First-principles data

Compound; Space group; Method; Result
rhombohedral Sb3Te2; R-3m; r²SCAN; volume of the unit cell (hexagonal axes, 15 atoms) 480.9 Å³
orthorhombic Rh2MgCa2; Immm; HSE; conventional cell volume (10 atoms) 213.2 Å³
rhombohedral Zn2AuMgY4; R-3m; r²SCAN; "volume of the unit cell (hexagonal axes) 571.2 Å³; number of formula units Z 3"
orthorhombic Al6NbTi; Cmmm; GGA-PBEsol; "conventional cell volume (16 atoms) 250.0 Å³; volume per atom 15.63 Å³"
orthorhombic MgCa2As2; Cmc2_1; r2SCAN+rVV10; "unit-cell volume 499.6 Å³; number of atoms in the cell 20"
VSiF7; Immm; r2SCAN+U+rVV10; unit-cell volume (18 atoms) 275.2 Å³
orthorhombic GaAlNb2; Fdd2; GGA-PBEsol; "volume of the unit cell 524.1 Å³; number of atoms in the cell 32"
orthorhombic MgCaSrP2; Cmc2_1; HSE; volume of the unit cell (20 atoms) 505.0 Å³
SrV4O8; P21/c; r2SCAN+U; "volume of the unit cell 585.0 Å³; number of formula units Z 4; volume per atom 11.25 Å³"
Y4Ni4In; C2/m; r²SCAN; cell volume (Z = 2) 362.2 Å³
monoclinic Hf2Cu2In2Se5S; Pm; MACE-MPA-0 (machine-learned potential); "volume of the conventional unit cell 294.0 Å³; number of formula units Z 1"
monoclinic Pt2Sn2S7Te; Cm; r²SCAN; "unit cell volume 558.8 Å³; number of formula units Z 2"
tetragonal Tl2Te5; I4/m; PBE+D3(BJ); unit cell volume (14 atoms) 485.1 Å³
tetragonal In6NiCoPd4; I4/mmm; r2SCAN+rVV10; unit cell volume (Z = 2) 396.9 Å³
rhombohedral SnPbSe2; R-3m; r²SCAN; "cell volume (hexagonal axes) 338.4 Å³; number of formula units Z 3"
triclinic YPSe3; P-1; r2SCAN+rVV10; unit cell volume (Z = 2) 246.4 Å³